DFT results

| formula | symmetry | method | unit-cell volume [Å³] | number of atoms in the cell | volume per atom [Å³] |
|---|---|---|---|---|---|
| Hf3S4Se2 | Cm | r2SCAN+D3(BJ) | 420.6 | 18 | 23.37 |